DFT results

With r2SCAN meta-GGA, we obtain for W5CrIr6 [Immm] a formation enthalpy of -0.26 eV atom⁻¹.
Calculations on Eu on Hg's site in AgCuHgSiS4 [I-4] (in the growth that favours it most) with r²SCAN with HSE06 band edges yield a formation energy ΔE_f with the Fermi level at the center of the bandgap of 0.58 eV.
Calculations on a-Al2O3–B2O3 (80 mol% Al2O3, 20 mol% B2O3) with r²SCAN+rVV10 (remark: a learned potential made the glass; this method failed its lab check; its conductivities tend to be low) yield a thermal conductivity (Allen-Feldman, 100 K) of 0.524 W/(m·K), a thermal conductivity (Allen-Feldman, 150 K) of 0.826 W/(m·K), a thermal conductivity (Allen-Feldman, 200 K) of 1.06 W/(m·K), a thermal conductivity (Allen-Feldman, 250 K) of 1.24 W/(m·K), a thermal conductivity (Allen-Feldman, 400 K) of 1.53 W/(m·K) and a thermal conductivity (Allen-Feldman, 500 K) of 1.63 W/(m·K).
With r2SCAN meta-GGA, we obtain for Ni2PdGa3 [P4/mmm] a bulk modulus of 172 GPa.